Calculated properties

DFT (LDA) gives HfC (P63mc) a volume of the conventional unit cell of 111.2 Å³ and a number of atoms in the cell of 8.
r²SCAN+D3(BJ) gives Cd2AsCl (P3m1) a volume of the conventional unit cell of 114.9 Å³ and a number of atoms in the cell of 4.